Computed values

rhombohedral Sb (space group R-3m) was studied in DFT-r2SCAN, where its unit cell volume (hexagonal axes, 6 atoms) equals 189.6 Å³.